According to r2SCAN, Hg3GeF6 (#166) has a unit cell volume (hexagonal axes, 30 atoms) of 603.6 Å³.
According to optB88-vdW, Al3NiW2 (#166) has a unit cell volume (hexagonal axes, 18 atoms) of 252.9 Å³.
At the PET-OMat-S (machine-learned potential) level, In3Ni (#136) shows a unit cell volume of 348.2 Å³ and a number of atoms in the cell of 16.
According to r2SCAN, AuNbHf (#129) has a unit cell volume (6 atoms) of 112.7 Å³.